First-principles data

Formula & Space group & Method & Critical temperature T$_c$ (Coulomb pseudopotential μ* = 0.10) [K] & Critical temperature T$_c$ (Coulomb pseudopotential μ* = 0.16) [K] \\
\hline
NiPo & P63/mmc & DFT (r2SCAN) & 0.82 & 0.16 \\
Pt$_3$Si (platinum silicide) & C2/m, no. 12 & DFT (r2SCAN) & 0.00 & 0.00 \\